Computed values

crystal	symmetry	theory	average Te-site bond length (2 nearest neighbors) [Å]
C$_4$H$_9$NO$_4$Te	Pc, no. 7	HSE06+D3	2.127